Calculated properties

Li2Lu3HfTa2O11N (P1) by r2SCAN → cell volume V 251.6 Å³, number of formula units Z 1
CaMgAu2 (P4/mmm) by r2SCAN → cell volume V 82.03 Å³, number of atoms in the cell 4, volume per atom 20.51 Å³
SrCa2La (P4/mmm) by r2SCAN → cell volume V (Z = 1) 175.6 Å³
KIrS2 (R-3m) by r2SCAN → cell volume V (hexagonal axes) 240.2 Å³, number of atoms in the cell 12, volume per atom 20.02 Å³
Sr2PbSnO6 (P4/mmm) by PBEsol → cell volume V (Z = 1) 142.8 Å³
Cu2Al2Te3Se (Fmm2) by r²SCAN+rVV10 → cell volume V (32 atoms) 817.0 Å³, volume per atom 25.53 Å³
Sr2MgIn8 (P4/mmm) by r2SCAN → cell volume V 305.8 Å³, number of formula units Z 1
Ru11Co (Pmm2) by rVV10 → cell volume V 166.5 Å³, number of atoms in the cell 12
Cs2RbMg3H9 (R-3m) by SG4 → cell volume V (hexagonal axes) 701.9 Å³, number of atoms in the cell 45
LiMnSb (P4/nmm) by MACE-MPA-0 (machine-learned potential) (remark: not the ground state) → cell volume V (Z = 2) 130.7 Å³
LiCdCl3 (Pm-3m) by PBEsol → cell volume V 134.1 Å³, number of atoms in the cell 5
Ca2NbPbO6 (P4/mmm) by vdW-DF-C09 → cell volume V (Z = 1) 144.0 Å³
ordered Si0.5Ge0.5 (R-3m) by GFN1-xTB (tight binding) → cell volume V (hexagonal axes) 278.0 Å³, number of atoms in the cell 12
SiNF (P-3m1) by vdW-DF-cx → cell volume V 144.1 Å³, number of formula units Z 4, volume per atom 12.01 Å³
Sr2Pd4Zn5 (Fmmm) by r2SCAN → cell volume V 858.0 Å³, number of formula units Z 4
Na2ThAs2 (P-3m1) by MACE-MPA-0 (machine-learned potential) → cell volume V 133.5 Å³, number of formula units Z 1